Cu2MgSiSe4 (space group I-42m) by r²SCAN (remark: without LO-TO splitting) -> highest optical phonon frequency at Γ 408 1/cm
Be2Sn2As3P (space group C2), Al on Sn's site, in the growth that favours it most by r²SCAN with HSE06 band edges -> E_form at the VBM (q = 0) 0.81 eV, E_form at the VBM (q = -1) 0.84 eV
NaAlSe2 (space group C2/m) by HSE06 -> cell length a 6.464 angstrom, cell length b 13.71 angstrom, length of lattice vector c 6.215 angstrom, theoretical density 2.754 g/cc, average nearest-neighbor distance 2.520 angstrom, lattice angle β of the conventional cell 114.4 degrees
tetragonal tungsten disilicide, n-type conduction by HSE06 + spin-orbit coupling -> S (300 K, doping 1e+18 cm⁻³) 0 μV K⁻¹, S (300 K, doping 1e+19 cm⁻³) 0 μV K⁻¹, S (300 K, doping 1e+20 cm⁻³) 0 μV K⁻¹, S (300 K, doping 1e+21 cm⁻³) -1 μV K⁻¹
RhPt2Au (space group R-3m) by r²SCAN (remark: metallic, and in good metals electrons carry most of the heat) -> B/G 3.45, speed of sound (longitudinal) 4.01 km/s, vt 1.83 km/s, average sound speed v_avg 2.07 km/s, Debye temperature θD 246 K, minimum lattice thermal conductivity 0.69 W m-1 K-1
VSbP (space group Immm) by r²SCAN+rVV10 -> atomic volume 19 Å³/atom
CdGa4As4S (space group R3m), point defect S_As, Wyck. 3a, frac. coords. 0 0 0.05 by r²SCAN with HSE06 band edges -> (+/0) thermodynamic transition level above the valence band edge 1.23 eV, (+/0) thermodynamic transition level below the conduction band edge 0.01 eV
Na2Mg6(CO3)7 (space group P-3c1) by r²SCAN -> theoretical density 2.96 g/cc, decomposition energy (negative if stable) 10 meV per atom, cohesive energy 5.63 eV atom⁻¹
C14H14NiO16 (space group P-1) by HSE06 -> maximum site-projected spin moment 1.763 μB
ZnHfO3 (space group R-3c) by r²SCAN + spin-orbit coupling -> valence-band spin splitting 0.00 meV, valence-band linear Rashba/Dresselhaus spin-splitting coefficient 0.00 eV Å, conduction-electron spin splitting 0.00 meV, spin-splitting parameter α of the conduction band 0.00 eV Å
zircon-type scandium vanadate, point defect Cr_Sc by r²SCAN with HSE06 band edges -> (0/-) thermodynamic transition level above the valence band edge 3.75 eV
CdGa4P4S (space group R3m), point defect v_S by r²SCAN with HSE06 band edges (remark: further charges may be stable) -> (2+/0) thermodynamic transition level above the valence band edge 0.14 eV, (2+/0) thermodynamic transition level below the conduction band edge 2.22 eV, (0/-) thermodynamic transition level above the valence band edge 1.46 eV, (0/-) thermodynamic transition level below the conduction band edge 0.90 eV, (-/2-) thermodynamic transition level above the valence band edge 1.91 eV, (-/2-) thermodynamic transition level below the conduction band edge 0.45 eV
vanadium disilicide (space group P3212) by AM05 -> near-Fermi-level density of states (DOS, window half-width ≈ 0.4 eV) 0.471 states/eV per atom
Sr2Ni2ZrS5 (space group C2/m) by r²SCAN -> elastic stiffness C11 95.0 GPa, elastic stiffness C12 49.1 GPa, elastic stiffness C13 45.6 GPa, elastic stiffness C22 122 GPa, elastic stiffness C23 30.1 GPa, elastic stiffness C33 104 GPa
orthorhombic lanthanum scandate by BSE on r²SCAN -> linear dichroism at the O 1s absorption edge 1.12 Mb, BSE depth of the lowest-energy O K-edge XAS peak below the CBM 0.4 eV
Ta4Nb7 (space group P-1), -1% biaxial strain in the (001) plane by r²SCAN -> largest Nb–ligand distance in the first coordination shell 2.904 angstrom, out-of-plane strain normal to (001) 1.352 %
Eu5Sn2As6 (space group Pbam) by HSE06 -> calculated spin-resolved band gap (one channel) 0.79 eV
CoNiPt (space group I4mm) by r²SCAN + spin-orbit coupling -> m_orb(Ni) for M ∥ c 0.058 μB
LaMg3Rh4 (space group P4/mmm) by r²SCAN -> orbital-resolved DOS at EF for La 5d (eV⁻¹ per La atom) 0.47, orbital-resolved DOS at EF for La 4f (eV⁻¹ per La atom) 0.030, orbital-resolved DOS at EF for Rh 4d (eV⁻¹ per Rh atom) 0.65
rutile RuO2(100) contact on hexagonal AgCoO2(0001) by r²SCAN+rVV10 with HSE06 band edges (remark: this method failed a lab check: a barrier's change between two metals on one substrate) -> n-type Schottky barrier height 1.50 eV, p-type Schottky barrier height 1.30 eV
Sr4GaTaO8 (space group Cmmm) by r²SCAN -> E_hull 0.0 meV per atom, cohesive energy 5.95 eV atom⁻¹, theoretical density 6.21 g/cc, SOC-corrected formation energy -3.042 eV atom⁻¹
HfCoNiSi3 (space group R3m), point defect Al_Ni, sublattice concentration 1/4 by HSE06 -> near-Fermi-level density of states (DOS, window half-width ≈ 0.4 eV) 0.298 states/eV per atom
NbCoRu2 (space group Amm2) by r²SCAN + spin-orbit coupling -> Co orbital moment for magnetization along the b axis 0.075 μB, orbital moment of Co for a-axis magnetisation 0.078 μB
Sr3GaN3 (space group P63/m), point defect Mg_Ga, at the allowed chemical potentials that minimize its formation energy by r²SCAN with HSE06 band edges -> E_form at the VBM (q = +3) 0.74 eV, E_form at the VBM (q = +2) 1.26 eV, E_form at the VBM (q = +1) 2.22 eV, E_form at the VBM (q = 0) 1.71 eV, E_form at the VBM (q = -1) 2.37 eV